Calculated properties

compound & symmetry & case & theory & electronic specific-heat coefficient γ [mJ/(mol K²)] \\
\hline
Nb2Rh4ZnHg & Cmmm & - & PBEsol+DMFT & 9.032 \\
HfNb$_{3}$C$_{2}$N$_{2}$ & Cm, No. 8 & (010) facet, 4.6 Å thick layer & PBEsol+DMFT & 15.976 \\
Li$_{2}$NiO$_{2}$ & - & (0001) slab, approximately 10 Å thick, with Cu on the outermost Li sites & PBEsol+DMFT & 14.010 \\
CaTaNb$_{2}$O$_{8}$ & Cm, No. 8 & - & PBEsol+DMFT & 23.46 \\
TiS & P$\bar{6}$m2, No. 187 & - & PBEsol+DMFT & 0.838 \\
Ca$_{6}$Ni$_{2}$PdIn$_{3}$ & Cmmm, No. 65 & - & PBEsol+DMFT & 17.94 \\
Zr$_{2}$TiC$_{2}$ & C2/m, No. 12 & (010) facet, 4.7 Å thick layer & PBEsol+DMFT & 12.305 \\
Ti$_{4}$Cu$_{5}$Ag & Cmmm, No. 65 & - & PBEsol+DMFT & 42.34 \\